cubic LiRa₂IO₆ (space group Fm3̄m, no. 225) by r2SCAN -> maximum oxygen nuclear quadrupole resonance (NQR) frequency 2.69 MHz
orthorhombic Ba-Mg-Al compound Ba₂MgAl (space group Cmcm, no. 63) by r2SCAN -> maximum aluminum nuclear quadrupole resonance (NQR) frequency 0.556 MHz
cubic barium protactinium nitride BaPa₂N₄ (space group Fd3̄m, no. 227) by r2SCAN -> maximum nitrogen nuclear quadrupole resonance (NQR) frequency 0.055 MHz
cubic potassium lithium scandium bromide K₂LiScBr₆ (space group Fm3̄m, no. 225) by r2SCAN+rVV10 -> maximum bromine nuclear quadrupole resonance (NQR) frequency 46.4 MHz
cubic lanthanum palladium rhodium oxide LaPd₃Rh₄O₁₂ (space group Im3̄, no. 204) by r2SCAN -> maximum oxygen nuclear quadrupole resonance (NQR) frequency 1.76 MHz
rhombohedral Ac₂SI₂ (space group R3̄m, no. 166) by r2SCAN+rVV10 -> maximum iodine nuclear quadrupole resonance (NQR) frequency 16.4 MHz